Simulation summary

formula	space group	functional	result
cubic ScReNi4	F-43m, cubic	r²SCAN+rVV10	unit-cell volume 299.4 Å³; number of atoms in the cell 24
trigonal InGaAl4N6	P3m1, trigonal	PBEsol	unit-cell volume (Z = 1) 136.8 Å³
tetragonal Hf2Co3NiSi4	P-4m2, tetragonal	PET-OMat-S (machine-learned potential)	unit-cell volume 134.0 Å³; number of formula units Z 1
MgCo2AsP	Fmm2	r2SCAN	unit-cell volume (Z = 4) 272.0 Å³; volume per atom 13.60 Å³
SrCa3Rh2Ag2N2	Fmmm	HSE06	unit-cell volume 806.2 Å³; number of atoms in the cell 40; volume per atom 20.16 Å³
BaMg2Ge2	Fmmm	HISS	unit-cell volume (20 atoms) 490.3 Å³; volume per atom 24.52 Å³
tetragonal Ba3Ru2O7	I4/mmm, tetragonal	r2SCAN	unit-cell volume (24 atoms) 345.1 Å³; volume per atom 14.38 Å³
trigonal InGa3Sb3As	P3m1, trigonal	r2SCAN	unit-cell volume 229.9 Å³; number of atoms in the cell 8; volume per atom 28.74 Å³
trigonal strontium nitride hydride	P-3m1, trigonal	PBEsol	unit-cell volume (4 atoms) 76.25 Å³
monoclinic Na3Mn2P3	P21, monoclinic	r2SCAN	unit-cell volume (Z = 4) 631.7 Å³
monoclinic AlGa5N6	Cm, monoclinic	MACE-MPA-0 (machine-learned potential)	unit-cell volume 276.5 Å³; number of atoms in the cell 24
cubic Ge7SiF32	I-43m, cubic	optB86b-vdW	unit-cell volume 1290 Å³; number of formula units Z 2
tetragonal IrSn4	I41/acd, tetragonal	r2SCAN	unit-cell volume 928.0 Å³; number of atoms in the cell 40
monoclinic Fe3Ni	C2/m, monoclinic	PET-OMat-S (machine-learned potential)	unit-cell volume (Z = 2) 92.24 Å³
cubic RbGeBr3	Pm-3m	PBE	unit-cell volume (Z = 1) 172.3 Å³
cubic Cs2TlSbCl6	Fm-3m, cubic	r2SCAN	unit-cell volume 1448 Å³; number of formula units Z 4; volume per atom 36.21 Å³